Li2O in Fm-3m, Zn on Li's site by HSE06 → transition level above valence band (+1/0) 5.62 eV, transition level below conduction band (+1/0) 1.04 eV, transition level above valence band (0/-1) 5.94 eV, transition level below conduction band (0/-1) 0.71 eV
monoclinic gallium monoselenide (GaSe) in C2/m, #12, I_Se, 4i Wyckoff site with reduced coordinates (0.04, 0, 0.33) by HSE06 (remark: further charges may be stable) → transition level above valence band (+1/-1) 2.01 eV, transition level below conduction band (+1/-1) 0.15 eV
rhombohedral Br6Na3Sm in R-3, #148, H_i by HSE06 (remark: 4f levels left out) → transition level above valence band (+1/-1) 3.30 eV, transition level below conduction band (+1/-1) 2.29 eV
alpha-Ga4GeO8, Al_Ge by HSE06 (remark: further charges may be stable) → transition level above valence band (+1/0) 0.73 eV, transition level below conduction band (+1/0) 3.55 eV, transition level above valence band (0/-1) 0.97 eV, transition level below conduction band (0/-1) 3.30 eV
olivine-type calcium thiosilicate, Si_S, 8d: 0.17, 0.54, 0.27 by HSE06 (remark: further charges may be stable) → transition level above valence band (0/-1) 3.00 eV, transition level below conduction band (0/-1) 1.26 eV, transition level above valence band (-1/-2) 3.74 eV, transition level below conduction band (-1/-2) 0.51 eV
orthorhombic HgMg3S4 in Pmn2_1, #31, Mg_i by r²SCAN with HSE06 band edges (remark: further charges may be stable) → transition level above valence band (+2/0) 2.03 eV, transition level below conduction band (+2/0) 1.19 eV
clinopyroxene CaGe2O6Zn in C2/c, #15, Li_Ca by r²SCAN with HSE06 band edges (remark: further charges may be stable) → transition level above valence band (0/-1) 0.99 eV, transition level below conduction band (0/-1) 3.51 eV
Li2(OH)I in Pnma, I vacancy by HSE06 → transition level above valence band (+1/0) 4.02 eV, transition level below conduction band (+1/0) 1.43 eV, transition level above valence band (0/-1) 5.00 eV, transition level below conduction band (0/-1) 0.45 eV
m-zirconium(IV) oxide, nearest-neighbor N_O–Hf_Zr pair by r2SCAN → transition level above valence band (+4/+2) 0.66 eV, transition level above valence band (+2/-1) 1.07 eV
Ga8SbAs7 in F-43m, C on Sb's site by r²SCAN with HSE06 band edges → transition level above valence band (0/-1) 0.03 eV, transition level below conduction band (0/-1) 0.88 eV
Zn5Te4S in Imm2, Te vacancy, site 4d at 0 0.3 0.29 by DD-RSH-CAM → transition level above valence band (+2/0) 0.66 eV, transition level below conduction band (+2/0) 1.70 eV, transition level above valence band (0/-2) 1.91 eV, transition level below conduction band (0/-2) 0.45 eV
tetragonal P4SiSnZn2 in I-4, #82, Sb_Sn by DD-RSH-CAM → transition level above valence band (+1/0) 1.64 eV, transition level below conduction band (+1/0) 0.39 eV, transition level above valence band (0/-1) 1.92 eV
AgHg2GaS4 in I-42m, N on S's site by r²SCAN with HSE06 band edges → transition level above valence band (+3/+2) 0.07 eV, transition level below conduction band (+3/+2) 1.12 eV, transition level above valence band (0/-1) 0.50 eV, transition level below conduction band (0/-1) 0.69 eV
Ga4SbAs3 in P-43m, Ga vacancy by r²SCAN+rVV10 with HSE06 band edges (remark: further charges may be stable) → transition level above valence band (+1/-1) 0.11 eV, transition level below conduction band (+1/-1) 0.72 eV, transition level above valence band (-1/-2) 0.45 eV, transition level below conduction band (-1/-2) 0.38 eV, transition level above valence band (-2/-3) 0.82 eV, transition level below conduction band (-2/-3) 0.01 eV
BaAl2(P2O7)2 in P-1, Ti on Al's site by HSE06 → transition level above valence band (+1/0) 3.47 eV, transition level below conduction band (+1/0) 4.00 eV, transition level above valence band (0/-1) 6.28 eV, transition level below conduction band (0/-1) 1.20 eV, transition level above valence band (-1/-2) 7.36 eV, transition level below conduction band (-1/-2) 0.11 eV
amorphous Hf–O (33.3 at.% Hf and 66.7 at.% O), Zn_Hf, ⟨…⟩ over sites by HSE06 (remark: this method failed its lab check; a learned potential made the glass) → transition level above valence band (0/-1) 2.04 eV, transition level below conduction band (0/-1) 3.57 eV, transition level above valence band (-1/-2) 1.14 eV, transition level below conduction band (-1/-2) 4.48 eV
beta-gallium sesquioxide, nearest-neighbor Vac_O–Be_Ga pair by HSE06 → transition level above valence band (+1/-1) 3.57 eV, transition level below conduction band (+1/-1) 0.62 eV
rhombohedral B6O18Sr7Zr in R-3, #148, H_i by HSE06 → transition level above valence band (+1/-1) 3.57 eV, transition level below conduction band (+1/-1) 2.29 eV
Ca4(CN2)N2 in Pnma, Ca vacancy, site 4c at 0.38 0.25 0.88 by HSE06 → transition level above valence band (+2/+1) 0.51 eV, transition level below conduction band (+2/+1) 2.28 eV, transition level above valence band (+1/-1) 1.19 eV, transition level below conduction band (+1/-1) 1.59 eV, transition level above valence band (-1/-2) 1.22 eV, transition level below conduction band (-1/-2) 1.57 eV
cubic CoH6KSr in F-43m, #216, Sr_K by DD-RSH-CAM (remark: further charges may be stable) → transition level above valence band (+1/0) 4.97 eV, transition level below conduction band (+1/0) 1.95 eV
beta-trisilicon tetranitride in P6_3/m, #176, nearest-neighbor Ti_Si–Mg_Si pair by PBE0 (remark: the host may rearrange around Mg_Si–Ti_Si(+1)) → transition level above valence band (+1/0) 0.54 eV
Bi3SbO7 in P-1, Sn on Bi's site, site 2i at 0.26 0.54 0.37 by HSE06 → transition level above valence band (+1/-1) 1.58 eV, transition level below conduction band (+1/-1) 1.95 eV
monoclinic BaKO7Si2Y in P2_1/c, #14, H_i by HSE06 → transition level above valence band (+1/-1) 4.06 eV, transition level below conduction band (+1/-1) 2.43 eV
orthorhombic AsO5Sb in P2_12_12_1, #19, As_i by HSE06 → transition level above valence band (+3/+1) 2.05 eV, transition level below conduction band (+3/+1) 1.92 eV